| Compound | Symmetry | Functional | Remark | Result |
|---|---|---|---|---|
| Cu4PbSrO6 | C2/m | SevenNet-0 (machine-learned potential) | - | unit cell volume 331.4 Å³; number of atoms in the cell 24; volume per atom 13.81 Å³ |
| TlAuAsCl | P3m1 | rev-vdW-DF2 | - | volume of the conventional unit cell (Z = 1) 124.5 Å³; volume per atom 31.12 Å³ |
| La2S3 | P-3m1 | PET-OMat-S (machine-learned potential) | - | unit cell volume 134.4 Å³; number of atoms in the cell 5 |
| Ni3N | P6322 | PET-OMat-S (machine-learned potential) | - | unit cell volume (8 atoms) 78.73 Å³ |
| AlSb | Cmcm | DFT-PBEsol | - | volume of the conventional unit cell 183.4 Å³; number of formula units Z 4 |
| tetragonal YOCl | - | DFT-PBEsol | - | unit cell volume (6 atoms) 98.13 Å³; volume per atom 16.36 Å³ |
| In4V5 | I4/mmm | DFT-r2SCAN | - | unit cell volume 305.4 Å³; number of formula units Z 2 |
| ZnHg2CdTe4 | Cm | MACE-MPA-0 (machine-learned potential) | - | unit cell volume 560.6 Å³; number of formula units Z 2 |
| ordered Hg0.5Cd0.5F2 | I41/amd | DFT-PBE | - | cell volume V 344.4 Å³; number of atoms in the cell 24 |
| Al4NiPtAgRh | Pmmm | DFT (LDA) | - | unit cell volume (Z = 1) 107.0 Å³ |
| KBiHf2O6 | R3 | LAK | - | cell volume V (hexagonal axes) 426.5 Å³; number of formula units Z 3; volume per atom 14.22 Å³ |
| CsKPtF6 | F-43m | PET-OMAD-S+D3(BJ) (machine-learned potential) | - | unit cell volume 625.5 Å³; number of formula units Z 4 |
| Ba8P3NI4 | R-3m | r²SCAN+rVV10 | - | conventional cell volume (hexagonal axes) 1814 Å³; number of formula units Z 3 |
| Sn2Si5C5 | Cm | PET-OMat-S (machine-learned potential) | - | volume of the conventional unit cell (24 atoms) 437.6 Å³ |
| Ga10CoY3 | Pmmm | DFT-PBE | - | volume of the conventional unit cell 268.5 Å³; number of atoms in the cell 14 |
| rock-salt HfC | Fm-3m | DFT-PBE | - | cell volume 100.8 Å³; number of formula units Z 4 |
| ScLa3S6 | P3m1 | DFT-PBEsol | - | volume of the unit cell (10 atoms) 239.0 Å³ |
| Au3Cs2 | Immm | r²SCAN+rVV10 | - | cell volume (Z = 2) 307.0 Å³ |
| In3Ag2Ca | Immm | DFT-r2SCAN | - | cell volume V 567.4 Å³; number of atoms in the cell 24 |
| AlRu2Y3 | P4/mmm | PET-OMat-S (machine-learned potential) | - | cell volume 126.7 Å³; number of formula units Z 1 |
| MoRuTi2N4 | P-6m2 | DFT-PBEsol | - | unit cell volume 77.14 Å³; number of formula units Z 1 |
| GaPtZr4 | I422 | PET-OMAD-S (machine-learned potential) | - | unit cell volume (Z = 2) 235.4 Å³; volume per atom 19.61 Å³ |
| CuNi2CoSc4 | R-3m | DFT-r2SCAN | - | volume of the unit cell (hexagonal axes, Z = 3) 382.6 Å³; volume per atom 15.94 Å³ |
| RhCaAs | I4/mmm | DFT-r2SCAN | - | cell volume V 235.0 Å³; number of atoms in the cell 12; volume per atom 19.58 Å³ |
| CrMg5As4 | P3m1 | r²SCAN+rVV10 | - | cell volume V (80 atoms) 1615 Å³ |
| PbTlTeBr | R3m | PET-OMAD-S (machine-learned potential) | - | conventional cell volume (hexagonal axes, Z = 3) 416.1 Å³ |
| Ni2PtRuZr2Si4 | C222 | PET-OMat-S (machine-learned potential) | - | unit cell volume (Z = 2) 296.8 Å³ |
| SnCdCu2S4 | I-4 | CHGNet 0.3.0 (machine-learned potential) | - | volume of the conventional unit cell 347.0 Å³; number of formula units Z 2 |
| TcZnF6 | R-3 | DFT-r2SCAN | - | unit cell volume (hexagonal axes) 308.2 Å³; number of formula units Z 3; volume per atom 12.84 Å³ |
| TiHfBa2O6 | Fm-3m | DFT (LDA) | doubtful: the cells may differ in a second way, such as a distortion that only some of them made, so their differences needn't come from the stated change | unit cell volume 525.5 Å³; number of formula units Z 4; volume per atom 13.14 Å³ |
| ordered Hg0.5Zn0.5S | P63mc | DFT-PBEsol | - | volume of the conventional unit cell (8 atoms) 177.5 Å³ |
| CuNpSbO | P4/nmm | MACE-MPA-0 (machine-learned potential) | - | cell volume (Z = 2) 147.3 Å³; volume per atom 18.41 Å³ |